First-principles data

With BEEF-vdW, we obtain for hexagonal-diamond Ge [P6_3/mmc] (under +3% shear between [0001] and [11-20]) a lowest q = 0 optical phonon frequency ν_opt (minus sign if imaginary) of 61.52 cm^-1. Calculations on Ti3Co2Cu3 [P-62m] with EAM (force field) yield a lowest q = 0 optical phonon frequency ν_opt (minus sign if imaginary) of 53.23 cm^-1. With DFT (r2SCAN), we obtain for gahnite (ZnAl2O4) (uniaxially strained by -2.25% along [111]) a lowest q = 0 optical phonon frequency ν_opt (minus sign if imaginary) of 194.3 cm^-1, an average electronic part of the relative permittivity of 3.215, a direction-averaged n(0) of 1.793 and a birefringence (ne − no) of -0.015. Experiment gives unstrained ZnAl2O4 (Fd-3m) a refractive index of 1.78 (single crystal, at 589 nm, 298 K). With PET-OMat-S (machine-learned potential), we obtain for RbCsHgTe [F-43m] a lowest q = 0 optical phonon frequency ν_opt (minus sign if imaginary) of 29.83 cm^-1. With r²SCAN+D4, we obtain for zinc-blende ZnS [F-43m] (+1% uniaxial strain along [001]) a lowest q = 0 optical phonon frequency ν_opt (minus sign if imaginary) of 276.8 cm^-1, an average electronic part of the relative permittivity of 5.433, a direction-averaged n(0) of 2.331 and a birefringence (ne − no) of 0.011. Measurements on unstrained ZnS (wurtzite, P63mc) find a size of the birefringence of 0.02. Measurements on unstrained ZnS (zincblende, F-43m) find an electronic permittivity of 5.07 and a refractive index of 2.37 (average index). Calculations on Al4SbP3 [P2_1] with hybrid DFT (HSE06) yield a lowest q = 0 optical phonon frequency ν_opt (minus sign if imaginary) of 84.53 cm^-1. With PET-OMat-S (machine-learned potential), we obtain for HfPd2NiGe2 [P-4m2] a lowest q = 0 optical phonon frequency ν_opt (minus sign if imaginary) of 43.58 cm^-1. Calculations on Zr2PdSb3 [P-4m2] (biaxial ε∥ = -1.5%, (001) plane) with PET-OMat-S (machine-learned potential) yield a lowest q = 0 optical phonon frequency ν_opt (minus sign if imaginary) of 73.38 cm^-1.